Computed values

We ran r²SCAN on RbClF$_{4}$ in I4/mcm and found that its E$_{f}$ is -1.5 eV per atom. We ran r²SCAN+rVV10 on WBSe$_{3}$ in P3m1 and found that its E$_{f}$ is -0.4 eV per atom. When RbFeSe$_{2}$ in C2/c is calculated with r²SCAN+rVV10, the E$_{f}$ is -0.9 eV per atom. When Na2ZrBr6 in Fm-3m is calculated with r²SCAN+D3(BJ), the E$_{f}$ is -1.8 eV per atom. We ran r²SCAN on ScAl$_{6}$BSb$_{8}$ in P3m1 and found that its E$_{f}$ is -0.1 eV per atom. We ran mBEEF on La3GeN2 in I4/mmm and found that its E$_{f}$ is -1.2 eV per atom. We ran GGA-PBE on Ba$_{3}$Ni$_{4}$Ge$_{16}$ in I4/mmm and found that its E$_{f}$ is -0.3 eV per atom. When NaAlPH in P6$_{3}$mc is calculated with optPBE-vdW, the E$_{f}$ is -0.6 eV per atom. We ran revTPSS on ErCl3 in C2/m (remark: it relaxed far from the starting structure) and found that its E$_{f}$ is -2.3 eV per atom. Experimentally, ErCl3 (C2/m) has a formation enthalpy of -2.486 eV/atom. When CaPbCu$_{4}$O$_{6}$ in Pmm2 is calculated with GGA-PBEsol, the E$_{f}$ is -1.1 eV per atom. When Au$_{2}$TeS$_{2}$ in C2/m is calculated with r²SCAN+rVV10, the E$_{f}$ is 0.1 eV per atom. When Sn2SeTe in P4/nmm is calculated with GGA-PBEsol, the E$_{f}$ is -0.3 eV per atom. When C30H24CoN8O10 in P-1 is calculated with r²SCAN+rVV10, the E$_{f}$ is -0.3 eV per atom. We ran vdW-DF-cx on Mg$_{2}$W$_{3}$O$_{8}$ in P6$_{3}$mc (remark: doubtful: it includes the strain energy of another functional's geometry) and found that its E$_{f}$ is -2.3 eV per atom. We ran LDA on RbNa$_{2}$H$_{3}$ in Immm and found that its E$_{f}$ is -0.3 eV per atom. When Sr$_{3}$Zn$_{3}$Al$_{8}$ in Immm is calculated with r²SCAN, the E$_{f}$ is -0.2 eV per atom.